crystal; space group; theory; bulk modulus [GPa]
CuAl2-type dimanganese boride; -; r2SCAN; 218
MgZnSe2; I-42d, #122; PET-OMat-S (machine-learned potential); 50
dolomite-type MgCd(CO3)2; -; r2SCAN+rVV10; 117
HfTaN; P3m1, #156; r2SCAN; 245
Nb3V4Sn2; P-3m1, #164; PBEsol; 175
CdZnPb2As4; I-4, #82; PET-MAD-S 1.6 (machine-learned potential); 52
RbErS2; R-3m, #166; r2SCAN; 48
InAl4As3Sb2; Imm2, #44; PET-OMAD-S (machine-learned potential); 56
MgNiO2; R-3m, #166; r2SCAN+U; 189
BeMg3TeS3; Cm, #8; PBEsol; 55
Sb8Se3S9; P-1, #2; r2SCAN+rVV10; 29
Sc4CoRh3; Pmmm; r2SCAN; 135
KZrF5; Immm, #71; SG4; 27
TaNiPdPt; I-4m2, #119; r2SCAN; 255
LiBaCa3B3N6; R-3m; PET-MAD-S 1.6 (machine-learned potential); 84
ScTe5; Cm; r2SCAN+rVV10; 31
Y2Zr2Se3S3; Pm, #6; MACE-MPA-0 (machine-learned potential); 27
CrCoAlB2; Amm2, #38; r2SCAN; 197
CeRhAl; Pnma; r2SCAN; 94
CaIn4; C2/m, #12; r2SCAN+rVV10; 45
D022 NbPd3; I4/mmm; r2SCAN; 217
Cu2GaBTe4; I-4; r2SCAN+rVV10; 67
PdAuZn6; C2/m; r2SCAN; 112
BaCaCuF7; P21/c; r2SCAN; 59
CuHg2GaS4; I-4; PBEsol; 72
MgTi3O4N2; P1; r2SCAN; 201
Ti3Sn; Cmcm, #63; r2SCAN; 117
Co3Pd9Te8; R32; r2SCAN; 79
CuIn2PS2; I-4m2, #119; r2SCAN; 71
Pb2Sn2SeTe3; R-3m, #166; PET-OMat-S (machine-learned potential); 39
Y4PtAsSe2; P2/m, #10; r2SCAN; 76
PrCuS2; P21/c, #14; r2SCAN+rVV10; 82